rhombohedral Zn3Al2SeS5 (R3) / r2SCAN / bulk elastic modulus 54 GPa
tetragonal Sc5MgPd4 (P4/mmm) / r2SCAN / bulk elastic modulus 88 GPa
monoclinic Li2NiO3 (C2/m) / r2SCAN / bulk elastic modulus 134 GPa
cubic VRuP (F-43m) / PBEsol / bulk elastic modulus 220 GPa
Nd4Rh4Ge3 (C2/c) / r2SCAN / bulk elastic modulus 107 GPa
Ca2Pt7ZnP3 (I-4m2) / r2SCAN / bulk elastic modulus 166 GPa
tetragonal Ba2TaO4 (I4/mmm) / r2SCAN / bulk elastic modulus 124 GPa
γ2-AuZn3 / r2SCAN / bulk elastic modulus 117 GPa
Ca3MgZn (Cmcm) / r2SCAN / bulk elastic modulus 26 GPa
orthorhombic Sc8Ru2In (Imm2) / r2SCAN / bulk elastic modulus 81 GPa
tetragonal NbPt9Sn2 (P4/mmm) / r2SCAN / bulk elastic modulus 230 GPa
rhombohedral NiAg3Al3 (R3m) / PET-OMat-S (machine-learned potential) / bulk elastic modulus 96 GPa
tetragonal Ti3TaMoAl (I4/mmm) / PBEsol / bulk elastic modulus 146 GPa
monoclinic NiSn(PO4)2 (P21/m) / r²SCAN+U / bulk elastic modulus 60 GPa
monoclinic LiScSi2O6 (C2/c) / r2SCAN / bulk elastic modulus 112 GPa; vs experiment: bulk modulus 111 GPa (clinopyroxene HT-C2/c)
tetragonal TlAgTe2 (P4/nmm) / r²SCAN+rVV10 / bulk elastic modulus 35 GPa